DFT results

Calculations on Al2 F24 Ge4 Hg9 (P-3) with r2SCAN+D4 yield a unit cell volume of 569.4 Å³ and a number of formula units Z of 1. Calculations on C3 Sn2 Ti1 (P63mc) with r²SCAN yield a unit cell volume (12 atoms) of 180.7 Å³. Calculations on H1 Ni8 (Fm-3m) with r²SCAN yield a unit cell volume of 345.6 Å³ and a number of atoms in the cell of 36. With PBEsol, we obtain for La3 S1 Sc1 (Pm-3m) a unit cell volume of 164.5 Å³ and a number of formula units Z of 1. With r2SCAN+rVV10, we obtain for Ca2Sn2SeS3 (I4/mmm) a unit cell volume of 389.1 Å³ and a number of formula units Z of 2. Calculations on Cd4 S1 Se4 Sn1 (R3m) with r²SCAN yield a unit cell volume (hexagonal axes) of 697.0 Å³ and a number of formula units Z of 3. Calculations on Na2S (P63/mmc) with r2SCAN+rVV10 yield a unit cell volume (6 atoms) of 118.5 Å³. Calculations on simple cubic As with PBE yield a unit cell volume (1 atom) of 20.54 Å³. Calculations on P3 S6 Tb1 (P21/m) with r2SCAN+rVV10 yield a unit cell volume of 436.0 Å³ and a number of formula units Z of 2. Calculations on Hf1 Sb2 Sc1 Ti2 (I4mm) with r²SCAN yield a unit cell volume of 245.5 Å³ and a number of formula units Z of 2. With r²SCAN, we obtain for Ge3 Si1 Sn2 (Cm) a unit cell volume of 312.1 Å³, a number of atoms in the cell of 12 and a volume per atom of 26.00 Å³. With r²SCAN, we obtain for Li6Zn5O8 (F222) a unit cell volume (76 atoms) of 772.9 Å³.